We ran r²SCAN on CaBe2As2 (space group #164) and found that its unit-cell volume is 88.20 Å³ and its number of atoms in the cell is 5. We ran r²SCAN on Sr2Ca3O5 (space group Pmmn) and found that its unit-cell volume is 605.2 Å³ and its number of formula units Z is 4. When KV4O10 (space group #63) is calculated with r2SCAN+U, the unit-cell volume (60 atoms) is 796.8 Å³ and the volume per atom is 13.28 Å³. We ran LAK on ScAlN2 (space group P4/mmm) and found that its unit-cell volume is 40.87 Å³ and its number of atoms in the cell is 4. We ran GGA-PBEsol on TaNb2V3N6 (space group #157) and found that its unit-cell volume (12 atoms) is 139.2 Å³. We ran rev-vdW-DF2 on Sc2AsSb (space group #12) and found that its unit-cell volume is 182.9 Å³ and its number of formula units Z is 2. When YCr2Ga3 (space group #191) is calculated with GGA-PBE, the unit-cell volume is 321.3 Å³ and the number of atoms in the cell is 18. We ran r²SCAN on Fe9Co2 (space group #12) and found that its unit-cell volume (Z = 2) is 254.1 Å³.